Computed values

## InGaAlP2As in Cm, monoclinic
r2SCAN+D4 results
effective mass of electrons: 0.14 m₀

## C5Cl3BrOS in P2_1/c, monoclinic
DFT-LDA results
effective mass of electrons: 3.63 m₀

## LiMgMoCl6 in P-31c, trigonal
r2SCAN+U results
effective mass of electrons: 11.00 m₀

## RbAgZn2Cl6 in C2/c, monoclinic
r2SCAN+rVV10 results
effective mass of electrons: 0.45 m₀

## CaSc2TiO6 in R3
r²SCAN results
effective mass of electrons: 11.00 m₀

## CdPdTeO6 in P-31c, trigonal
r²SCAN results
effective mass of electrons: 1.70 m₀

## KGeBrF2 in P2_1/m, monoclinic
r2SCAN+rVV10 results
effective mass of electrons: 0.95 m₀

## RbLi2ScSb2 in P-3m1, trigonal
AM05 results
remark: doubtful
effective mass of electrons: 0.73 m₀